Calculated properties

HSE06 with spin–orbit coupling gives positive charge carriers (holes) in O7 Sn1 Ti1 Y2 (No. 74) a 300 K Seebeck coefficient when doped to 1e+18 carriers per cubic centimeter of 527 μV K⁻¹, a 300 K Seebeck coefficient when doped to 1e+19 carriers per cubic centimeter of 338 μV K⁻¹, a 300 K Seebeck coefficient when doped to 1e+20 carriers per cubic centimeter of 204 μV K⁻¹ and a 300 K Seebeck coefficient when doped to 1e+21 carriers per cubic centimeter of 121 μV K⁻¹. r2SCAN with spin–orbit coupling gives holes in Sb2Te2Se (R3m) (remark: The undoped crystal's own electrons and holes change the coefficient by 10 μV/K or more up to 10¹⁸ per cm³ at 300 K, up to 10¹⁹ at 600 K and up to 10²⁰ at 900 K, and the second set's often at heavier doping and lower temperature too. Those values hang on the gap, and on giving electrons and holes the same relaxation time. r2SCAN usually makes a gap too narrow. HSE06 gives these bands a gap of 0.28 eV) a 300 K Seebeck coefficient when doped to 1e+18 carriers per cubic centimeter of 340 μV K⁻¹, a 300 K Seebeck coefficient when doped to 1e+19 carriers per cubic centimeter of 222 μV K⁻¹, a 300 K Seebeck coefficient when doped to 1e+20 carriers per cubic centimeter of 132 μV K⁻¹ and a 300 K Seebeck coefficient when doped to 1e+21 carriers per cubic centimeter of 33 μV K⁻¹. r2SCAN with spin–orbit coupling predicts that holes in Ba3SrTa2O9 (P63/m) (remark: The holes are so heavy that they may hop rather than move in bands, which the calculation assumes) has a 300 K Seebeck coefficient when doped to 1e+18 carriers per cubic centimeter of 808 μV K⁻¹, a 300 K Seebeck coefficient when doped to 1e+19 carriers per cubic centimeter of 610 μV K⁻¹, a 300 K Seebeck coefficient when doped to 1e+20 carriers per cubic centimeter of 411 μV K⁻¹ and a 300 K Seebeck coefficient when doped to 1e+21 carriers per cubic centimeter of 205 μV K⁻¹. HSE06 with spin–orbit coupling predicts that holes in rock-salt ScAs (Fm-3m) has a 300 K Seebeck coefficient when doped to 1e+18 carriers per cubic centimeter of -5 μV K⁻¹, a 300 K Seebeck coefficient when doped to 1e+19 carriers per cubic centimeter of -5 μV K⁻¹, a 300 K Seebeck coefficient when doped to 1e+20 carriers per cubic centimeter of -5 μV K⁻¹ and a 300 K Seebeck coefficient when doped to 1e+21 carriers per cubic centimeter of 0 μV K⁻¹. HSE06 with spin–orbit coupling gives electrons in Ba2Al2O5 (Imma) a 300 K Seebeck coefficient when doped to 1e+18 carriers per cubic centimeter of -393 μV K⁻¹, a 300 K Seebeck coefficient when doped to 1e+19 carriers per cubic centimeter of -204 μV K⁻¹ and a 300 K Seebeck coefficient when doped to 1e+20 carriers per cubic centimeter of -65 μV K⁻¹. HSE06 with spin–orbit coupling gives negative charge carriers (e⁻) in B2 Cu2 S3 Se1 (No. 5) a 300 K Seebeck coefficient when doped to 1e+18 carriers per cubic centimeter of -383 μV K⁻¹, a 300 K Seebeck coefficient when doped to 1e+19 carriers per cubic centimeter of -194 μV K⁻¹, a 300 K Seebeck coefficient when doped to 1e+20 carriers per cubic centimeter of -69 μV K⁻¹ and a 300 K Seebeck coefficient when doped to 1e+21 carriers per cubic centimeter of -33 μV K⁻¹. r2SCAN with spin–orbit coupling predicts that negative charge carriers (e⁻) in O1 Si1 Sr3 (No. 74) (remark: The undoped crystal's own electrons and holes change the coefficient by 10 μV/K or more up to 10¹⁸ per cm³ at 600 K and up to 10¹⁹ at 900 K, and the second set's often at heavier doping and lower temperature too. Those values hang on the gap, and on giving electrons and holes the same relaxation time. r2SCAN usually makes a gap too narrow. HSE06 gives these bands a gap of 0.58 eV) has a 300 K Seebeck coefficient when doped to 1e+18 carriers per cubic centimeter of -362 μV K⁻¹, a 300 K Seebeck coefficient when doped to 1e+19 carriers per cubic centimeter of -180 μV K⁻¹ and a 300 K Seebeck coefficient when doped to 1e+20 carriers per cubic centimeter of -62 μV K⁻¹. r2SCAN with spin–orbit coupling gives positive charge carriers (holes) in LiNbO3-type zinc metatitanate (No. 161) a 300 K Seebeck coefficient when doped to 1e+18 carriers per cubic centimeter of 683 μV K⁻¹, a 300 K Seebeck coefficient when doped to 1e+19 carriers per cubic centimeter of 486 μV K⁻¹, a 300 K Seebeck coefficient when doped to 1e+20 carriers per cubic centimeter of 293 μV K⁻¹ and a 300 K Seebeck coefficient when doped to 1e+21 carriers per cubic centimeter of 133 μV K⁻¹. HSE06 with spin–orbit coupling gives negative charge carriers (e⁻) in Al1 O6 Sc1 Y2 (No. 14) a 300 K Seebeck coefficient when doped to 1e+18 carriers per cubic centimeter of -532 μV K⁻¹, a 300 K Seebeck coefficient when doped to 1e+19 carriers per cubic centimeter of -336 μV K⁻¹, a 300 K Seebeck coefficient when doped to 1e+20 carriers per cubic centimeter of -155 μV K⁻¹ and a 300 K Seebeck coefficient when doped to 1e+21 carriers per cubic centimeter of -41 μV K⁻¹. HSE06 with spin–orbit coupling predicts that negative charge carriers (e⁻) in In1 Li1 O8 Rh4 (No. 216) has a 300 K Seebeck coefficient when doped to 1e+18 carriers per cubic centimeter of -509 μV K⁻¹, a 300 K Seebeck coefficient when doped to 1e+19 carriers per cubic centimeter of -313 μV K⁻¹, a 300 K Seebeck coefficient when doped to 1e+20 carriers per cubic centimeter of -136 μV K⁻¹ and a 300 K Seebeck coefficient when doped to 1e+21 carriers per cubic centimeter of -36 μV K⁻¹. r2SCAN with spin–orbit coupling predicts that positive charge carriers (holes) in Ge1 Ir1 P1 (No. 31) (remark: The undoped crystal's own electrons and holes change the coefficient by 10 μV/K or more up to 10¹⁸ per cm³ at 300 K, up to 10¹⁹ at 600 K and up to 10²⁰ at 900 K, and the second set's often at heavier doping and lower temperature too. Those values hang on the gap, and on giving electrons and holes the same relaxation time. r2SCAN usually makes a gap too narrow. HSE06 gives these bands a gap of 0.45 eV) has a 300 K Seebeck coefficient when doped to 1e+18 carriers per cubic centimeter of 256 μV K⁻¹, a 300 K Seebeck coefficient when doped to 1e+19 carriers per cubic centimeter of 177 μV K⁻¹, a 300 K Seebeck coefficient when doped to 1e+20 carriers per cubic centimeter of 116 μV K⁻¹ and a 300 K Seebeck coefficient when doped to 1e+21 carriers per cubic centimeter of 71 μV K⁻¹. r2SCAN with spin–orbit coupling predicts that negative charge carriers (e⁻) in α-Bi2O2(SeO3) has a 300 K Seebeck coefficient when doped to 1e+18 carriers per cubic centimeter of -567 μV K⁻¹, a 300 K Seebeck coefficient when doped to 1e+19 carriers per cubic centimeter of -369 μV K⁻¹, a 300 K Seebeck coefficient when doped to 1e+20 carriers per cubic centimeter of -180 μV K⁻¹ and a 300 K Seebeck coefficient when doped to 1e+21 carriers per cubic centimeter of -41 μV K⁻¹. r2SCAN with spin–orbit coupling predicts that positive charge carriers (holes) in half-Heusler HoNiSb (remark: The undoped crystal's own electrons and holes change the coefficient by 10 μV/K or more up to 10¹⁹ per cm³ at 600 K and up to 10²⁰ at 900 K, and the second set's often at heavier doping and lower temperature too. Those values hang on the gap, and on giving electrons and holes the same relaxation time. In the DFT code and without spin-orbit coupling, HSE06 gives these bands a gap of 0.44 eV) has a 300 K Seebeck coefficient when doped to 1e+18 carriers per cubic centimeter of 476 μV K⁻¹, a 300 K Seebeck coefficient when doped to 1e+19 carriers per cubic centimeter of 284 μV K⁻¹, a 300 K Seebeck coefficient when doped to 1e+20 carriers per cubic centimeter of 119 μV K⁻¹ and a 300 K Seebeck coefficient when doped to 1e+21 carriers per cubic centimeter of 32 μV K⁻¹. HSE06 with spin–orbit coupling gives negative charge carriers (e⁻) in Bi1 La1 O2 Te1 (No. 107) a 300 K Seebeck coefficient when doped to 1e+18 carriers per cubic centimeter of -336 μV K⁻¹, a 300 K Seebeck coefficient when doped to 1e+19 carriers per cubic centimeter of -154 μV K⁻¹, a 300 K Seebeck coefficient when doped to 1e+20 carriers per cubic centimeter of -72 μV K⁻¹ and a 300 K Seebeck coefficient when doped to 1e+21 carriers per cubic centimeter of -34 μV K⁻¹. HSE06 with spin–orbit coupling predicts that electrons in Cu2CdGeS4 (I-42m) has a 300 K Seebeck coefficient when doped to 1e+18 carriers per cubic centimeter of -276 μV K⁻¹, a 300 K Seebeck coefficient when doped to 1e+19 carriers per cubic centimeter of -109 μV K⁻¹ and a 300 K Seebeck coefficient when doped to 1e+20 carriers per cubic centimeter of -30 μV K⁻¹. HSE06 predicts that positive charge carriers (holes) in Se2 Tb1 Tl1 (No. 166) has a 300 K Seebeck coefficient when doped to 1e+18 carriers per cubic centimeter of 329 μV K⁻¹, a 300 K Seebeck coefficient when doped to 1e+19 carriers per cubic centimeter of 148 μV K⁻¹ and a 300 K Seebeck coefficient when doped to 1e+20 carriers per cubic centimeter of 42 μV K⁻¹. r2SCAN with spin–orbit coupling gives negative charge carriers (e⁻) in B1 La1 O6 W1 (No. 4) a 300 K Seebeck coefficient when doped to 1e+18 carriers per cubic centimeter of -703 μV K⁻¹, a 300 K Seebeck coefficient when doped to 1e+19 carriers per cubic centimeter of -505 μV K⁻¹, a 300 K Seebeck coefficient when doped to 1e+20 carriers per cubic centimeter of -307 μV K⁻¹ and a 300 K Seebeck coefficient when doped to 1e+21 carriers per cubic centimeter of -109 μV K⁻¹. HSE06 with spin–orbit coupling gives positive charge carriers (holes) in Bi1 Cl6 Tl3 (No. 84) a 300 K Seebeck coefficient when doped to 1e+18 carriers per cubic centimeter of 531 μV K⁻¹, a 300 K Seebeck coefficient when doped to 1e+19 carriers per cubic centimeter of 335 μV K⁻¹, a 300 K Seebeck coefficient when doped to 1e+20 carriers per cubic centimeter of 156 μV K⁻¹ and a 300 K Seebeck coefficient when doped to 1e+21 carriers per cubic centimeter of 52 μV K⁻¹. HSE06 with spin–orbit coupling predicts that positive charge carriers (holes) in Ca1 O5 Sn2 (No. 2) has a 300 K Seebeck coefficient when doped to 1e+18 carriers per cubic centimeter of 745 μV K⁻¹, a 300 K Seebeck coefficient when doped to 1e+19 carriers per cubic centimeter of 547 μV K⁻¹, a 300 K Seebeck coefficient when doped to 1e+20 carriers per cubic centimeter of 351 μV K⁻¹ and a 300 K Seebeck coefficient when doped to 1e+21 carriers per cubic centimeter of 165 μV K⁻¹. HSE06 with spin–orbit coupling gives positive charge carriers (holes) in O12 S3 Ti1 Zn1 (No. 161) (remark: The holes are so heavy that they may hop rather than move in bands, which the calculation assumes) a 300 K Seebeck coefficient when doped to 1e+18 carriers per cubic centimeter of 815 μV K⁻¹, a 300 K Seebeck coefficient when doped to 1e+19 carriers per cubic centimeter of 616 μV K⁻¹, a 300 K Seebeck coefficient when doped to 1e+20 carriers per cubic centimeter of 417 μV K⁻¹ and a 300 K Seebeck coefficient when doped to 1e+21 carriers per cubic centimeter of 215 μV K⁻¹. r2SCAN with spin–orbit coupling predicts that positive charge carriers (holes) in Al3 Cu1 P2 Se2 (No. 115) (remark: The undoped crystal's own electrons and holes change the coefficient by 10 μV/K or more up to 10¹⁸ per cm³ at 900 K, and the second set's often at heavier doping and lower temperature too. Those values hang on the gap, and on giving electrons and holes the same relaxation time. r2SCAN usually makes a gap too narrow. HSE06 gives these bands a gap of 1.87 eV) has a 300 K Seebeck coefficient when doped to 1e+18 carriers per cubic centimeter of 660 μV K⁻¹, a 300 K Seebeck coefficient when doped to 1e+19 carriers per cubic centimeter of 463 μV K⁻¹, a 300 K Seebeck coefficient when doped to 1e+20 carriers per cubic centimeter of 273 μV K⁻¹ and a 300 K Seebeck coefficient when doped to 1e+21 carriers per cubic centimeter of 119 μV K⁻¹. r2SCAN with spin–orbit coupling gives positive charge carriers (holes) in Al10 Mg1 O16 (No. 160) (remark: The holes are so heavy that they may hop rather than move in bands, which the calculation assumes) a 300 K Seebeck coefficient when doped to 1e+18 carriers per cubic centimeter of 743 μV K⁻¹, a 300 K Seebeck coefficient when doped to 1e+19 carriers per cubic centimeter of 544 μV K⁻¹, a 300 K Seebeck coefficient when doped to 1e+20 carriers per cubic centimeter of 346 μV K⁻¹ and a 300 K Seebeck coefficient when doped to 1e+21 carriers per cubic centimeter of 150 μV K⁻¹. HSE06 with spin–orbit coupling predicts that negative charge carriers (e⁻) in barium magnesium disilicate (Ba2MgSi2O7) (No. 113) has a 300 K Seebeck coefficient when doped to 1e+18 carriers per cubic centimeter of -397 μV K⁻¹, a 300 K Seebeck coefficient when doped to 1e+19 carriers per cubic centimeter of -206 μV K⁻¹ and a 300 K Seebeck coefficient when doped to 1e+20 carriers per cubic centimeter of -65 μV K⁻¹. r2SCAN with spin–orbit coupling gives holes in PdBr2 (C2/c) (remark: The undoped crystal's own electrons and holes change the coefficient by 10 μV/K or more up to 10¹⁸ per cm³ at 600 K and up to 10¹⁹ at 900 K, and the second set's often at heavier doping and lower temperature too. Those values, of which some even have their sign reversed, hang on the gap, and on giving electrons and holes the same relaxation time. r2SCAN usually makes a gap too narrow. HSE06 gives these bands a gap of 1.84 eV) a 300 K Seebeck coefficient when doped to 1e+18 carriers per cubic centimeter of 582 μV K⁻¹, a 300 K Seebeck coefficient when doped to 1e+19 carriers per cubic centimeter of 385 μV K⁻¹, a 300 K Seebeck coefficient when doped to 1e+20 carriers per cubic centimeter of 202 μV K⁻¹ and a 300 K Seebeck coefficient when doped to 1e+21 carriers per cubic centimeter of 92 μV K⁻¹. HSE06 with spin–orbit coupling predicts that negative charge carriers (e⁻) in N1 P3 Sr6 (No. 148) has a 300 K Seebeck coefficient when doped to 1e+18 carriers per cubic centimeter of -318 μV K⁻¹, a 300 K Seebeck coefficient when doped to 1e+19 carriers per cubic centimeter of -140 μV K⁻¹ and a 300 K Seebeck coefficient when doped to 1e+20 carriers per cubic centimeter of -38 μV K⁻¹. HSE06 with spin–orbit coupling gives electrons in α-ZrNI (Pmmn) a 300 K Seebeck coefficient when doped to 1e+18 carriers per cubic centimeter of -474 μV K⁻¹, a 300 K Seebeck coefficient when doped to 1e+19 carriers per cubic centimeter of -276 μV K⁻¹ and a 300 K Seebeck coefficient when doped to 1e+20 carriers per cubic centimeter of -87 μV K⁻¹. HSE06 with spin–orbit coupling gives negative charge carriers (e⁻) in Ag2 Ge1 Hg1 Se3 Te1 (No. 8) a 300 K Seebeck coefficient when doped to 1e+18 carriers per cubic centimeter of -162 μV K⁻¹ and a 300 K Seebeck coefficient when doped to 1e+19 carriers per cubic centimeter of -64 μV K⁻¹. r2SCAN with spin–orbit coupling gives positive charge carriers (holes) in Al2 Fe3 Si3 (No. 2) (remark: The undoped crystal's own electrons and holes change the coefficient by 10 μV/K or more up to 10¹⁹ per cm³ at 600 K and up to 10²⁰ at 900 K, and the second set's often at heavier doping and lower temperature too. Those values hang on the gap, and on giving electrons and holes the same relaxation time. HSE06 gives these bands a gap of 1.00 eV) a 300 K Seebeck coefficient when doped to 1e+18 carriers per cubic centimeter of 533 μV K⁻¹, a 300 K Seebeck coefficient when doped to 1e+19 carriers per cubic centimeter of 338 μV K⁻¹, a 300 K Seebeck coefficient when doped to 1e+20 carriers per cubic centimeter of 159 μV K⁻¹ and a 300 K Seebeck coefficient when doped to 1e+21 carriers per cubic centimeter of 45 μV K⁻¹. HSE06 with spin–orbit coupling predicts that holes in NbS3-I (P-1) has a 300 K Seebeck coefficient when doped to 1e+18 carriers per cubic centimeter of 680 μV K⁻¹, a 300 K Seebeck coefficient when doped to 1e+19 carriers per cubic centimeter of 482 μV K⁻¹, a 300 K Seebeck coefficient when doped to 1e+20 carriers per cubic centimeter of 285 μV K⁻¹ and a 300 K Seebeck coefficient when doped to 1e+21 carriers per cubic centimeter of 99 μV K⁻¹. HSE06 with spin–orbit coupling predicts that holes in LiSrAs (Pnma) has a 300 K Seebeck coefficient when doped to 1e+18 carriers per cubic centimeter of 394 μV K⁻¹, a 300 K Seebeck coefficient when doped to 1e+19 carriers per cubic centimeter of 213 μV K⁻¹, a 300 K Seebeck coefficient when doped to 1e+20 carriers per cubic centimeter of 91 μV K⁻¹ and a 300 K Seebeck coefficient when doped to 1e+21 carriers per cubic centimeter of 34 μV K⁻¹.